Calculated properties

According to r²SCAN+U shifted to the HSE06 gap, CaNiP2O7 (P21/c) has an absorption threshold for vertical transitions at α = 1 μm⁻¹ of 5.75 eV, a theoretical absorption threshold measured from the band-gap energy of 0.13 eV, an absorption threshold for vertical transitions at α = 10 μm⁻¹ of 7.78 eV, a direct absorption coefficient at 589 nm of 0.00 per μm and a maximum theoretical PV efficiency for a 0.5-micrometer-thick absorber (direct absorption only) of 0.0 %. According to r²SCAN+rVV10 shifted to the HSE06 gap, Sc(OH)I2·5H2O (P-1, #2) has an absorption threshold for vertical transitions at α = 1 μm⁻¹ of 4.85 eV, a theoretical absorption threshold measured from the band-gap energy of 0.05 eV, an absorption threshold for vertical transitions at α = 10 μm⁻¹ of 6.07 eV, a direct absorption coefficient at 589 nm of 0.00 per μm and a maximum theoretical PV efficiency for a 0.5-micrometer-thick absorber (direct absorption only) of 0.0 %. At the r²SCAN+rVV10 shifted to the HSE06 gap level, BiF5 (I4/m) shows an absorption threshold for vertical transitions at α = 1 μm⁻¹ of 4.44 eV, a theoretical absorption threshold measured from the band-gap energy of 0.33 eV, an absorption threshold for vertical transitions at α = 10 μm⁻¹ of 4.58 eV, a direct absorption coefficient at 589 nm of 0.00 per μm and a maximum theoretical PV efficiency for a 0.5-micrometer-thick absorber (direct absorption only) of 0.0 %. At the r²SCAN+U shifted to the HSE06 gap level, Ba4Mn3AmO12 (R-3m, #166) shows an absorption threshold for vertical transitions at α = 1 μm⁻¹ of 3.59 eV, a theoretical absorption threshold measured from the band-gap energy of 0.70 eV, an absorption threshold for vertical transitions at α = 10 μm⁻¹ of 3.62 eV, a direct absorption coefficient at 589 nm of 0.00 per μm and a maximum theoretical PV efficiency for a 0.5-micrometer-thick absorber (direct absorption only) of 2.2 %.